Computed values

With DFT (r2SCAN), we obtain for Tl3MnSb2S6 (space group P-1) a centroid of the occupied Sb 5s PDOS (E_VBM = 0) of -8.30 eV, a 5p-projected electron count per Sb site in the occupied bands of 2.4, a 3p-projected electron count per S site in the occupied bands of 4.7 and a centroid of the occupied S 3p PDOS (E_VBM = 0) of -2.76 eV.
Calculations on NaPuVBr6 (space group P-31c) with r2SCAN+U yield a centroid of the occupied Br 4p PDOS (E_VBM = 0) of -2.66 eV.
Calculations on PuICl6 (space group C2/m) with r2SCAN+rVV10 yield a centroid of the occupied Cl 3p PDOS (E_VBM = 0) of -2.58 eV.
Calculations on CrTlS2 (space group R3m) with DFT (r2SCAN) yield a centroid of the occupied S 3p PDOS (E_VBM = 0) of -3.24 eV.
With r2SCAN+rVV10, we obtain for Pb4SeS3 (space group R-3m) a centroid of the occupied S 3p PDOS (E_VBM = 0) of -2.76 eV.
Calculations on ScFeCsS3 (space group Cmcm) with DFT (r2SCAN) yield a centroid of the occupied S 3p PDOS (E_VBM = 0) of -3.63 eV.
With r2SCAN+rVV10, we obtain for Ba2PbSbAs (space group P21/m) a centroid of the occupied Sb 5s PDOS (E_VBM = 0) of -8.60 eV, a 5p-projected electron count per Sb site in the occupied bands of 4.0, a centroid of the occupied Sb 5p PDOS (E_VBM = 0) of -1.72 eV, a 4s-projected electron count per As site in the occupied bands of 1.8, a centroid of the occupied As 4s PDOS (E_VBM = 0) of -9.53 eV and a 4p-projected electron count per As site in the occupied bands of 4.6.
With r2SCAN+rVV10, we obtain for CuLaTe2 (space group P2/m) a centroid of the occupied Te 5s PDOS (E_VBM = 0) of -10.89 eV, a 5p-projected electron count per Te site in the occupied bands of 4.6 and a centroid of the occupied Te 5p PDOS (E_VBM = 0) of -2.48 eV.
With r2SCAN+rVV10, we obtain for ScY2Li3Te6 (space group C2/m) a centroid of the occupied Te 5p PDOS (E_VBM = 0) of -2.11 eV.
With DFT (r2SCAN), we obtain for GaCr5Se8 (space group C2/m) a centroid of the occupied Se 4p PDOS (E_VBM = 0) of -3.11 eV.
With DFT (r2SCAN), we obtain for TaCu2RbS4 (space group Ama2) a centroid of the occupied S 3p PDOS (E_VBM = 0) of -3.15 eV.
With r2SCAN+rVV10, we obtain for Y2Te2S (space group Ibam) a centroid of the occupied S 3p PDOS (E_VBM = 0) of -3.23 eV.